Simulation summary

When NiTb₂As₂ (space group P6₃/mmc) is calculated with r2SCAN, the ⟨V_Bader⟩(Tb) is 16.9 Å3, the ⟨V_Bader⟩(Ni) is 15.2 Å3 and the ⟨V_Bader⟩(As) is 27.3 Å3.

When MoVHf (space group Imma) is calculated with r2SCAN, the surface energy of the most stable facet and termination is 2.13 J m-2 and the work function of the most stable termination of the lowest-energy surface is 3.77 eV.

We ran r2SCAN on Al₅MnY (space group P4/mmm) and found that its unscreened Drude plasma energy is 3.54 eV, its minimum principal-axis bare plasma energy ħω_p,min is 3.37 eV, its position of the lowest plasmon resonance is 15.58 eV, its LSPR quality factor −ε′/ε″ (λ = 633 nm) is 0.08, its solar energy absorption of an opaque layer is 41 % and its luminous transmittance of a 10 nm thick film is 22 %.

When La on Ba's site in BaCa(CO3)2 (space group P21/m) is calculated with r2SCAN with HSE06 band edges, the (−/+) level relative to the valence band maximum is 4.71 eV, the (−/+) level's depth below the conduction band minimum is 2.01 eV, the (2−/−) level relative to the valence band maximum is 5.98 eV, the (2−/−) level's depth below the conduction band minimum is 0.74 eV and the (3−/2−) level relative to the valence band maximum is 6.32 eV.

We ran r2SCAN on Os₃Si₇ (space group Im-3m) and found that its formation energy from the elements is -0.24 eV/atom.

When Zr₂Li₃NaSe₆ (space group C2) is calculated with LDA (remark: doubtful: it includes the strain energy of another functional's geometry), the formation energy from the elements is -1.33 eV/atom.

We ran r2SCAN+rVV10 with HSE06 band edges on a selenium monovacancy in ZnCdSe₂ (space group Pmn2₁) (under growth conditions most conducive to the defect, on the 2a site at (0, 0.1, 0.61)) and found that its E_form at the VBM (q = +2) is -0.07 eV, its E_form at the VBM (q = +1) is 0.91 eV, its E_form at the VBM (q = 0) is 0.97 eV, its E_form at the VBM (q = -1) is 3.26 eV and its E_form at the VBM (q = -2) is 5.50 eV.

When a (201) slab of Ta₃Ge₂ (space group P4/mbm) is calculated with PBEsol, the specific surface energy is 1.92 J m-2.

When Mg3CdPo4 (space group Pmn21) is calculated with r2SCAN+rVV10, the r2SCAN-BTE κ_l ∥ a at 300 K is 2.01 W m⁻¹ K⁻¹, the κ_L along b at 300 K (r2SCAN, phonon BTE) is 1.80 W m⁻¹ K⁻¹, the c-axis lattice thermal conductivity at 300 K from the Boltzmann transport equation with r2SCAN is 2.38 W m⁻¹ K⁻¹, the Λ_50 at 300 K (phonon BTE, r2SCAN) is 88.3 nm, the κ_L (avg., isotopically pure, 300 K, r2SCAN-BTE) is 2.07 W m⁻¹ K⁻¹ and the Γ_4ph/Γ_total of heat-carrying phonons (r2SCAN+vdW, 300 K) is 27 %.

We ran r2SCAN+U on GaVF4 (space group C2/c) and found that its energy above hull (E_hull) is 111 meV per atom and its mass density is 3.94 g/cm3.

When a sheet of Tl5InS4 (space group C2/m) (2 layers) is calculated with r2SCAN+rVV10, the cleavage energy is 0.43 J m-2.

We ran r2SCAN on MgAg2Au8 (space group C2/m) (remark: metallic, and in good metals electrons carry most of the heat) and found that its ratio of bulk to shear moduli (K/G) is 4.44, its longitudinal sound velocity v_L is 3.33 km s⁻¹, its transverse acoustic velocity is 1.39 km s⁻¹, its Debye velocity is 1.57 km s⁻¹, its T_Debye is 180 K and its minimal lattice thermal conductivity (k_min) is 0.51 W m⁻¹ K⁻¹.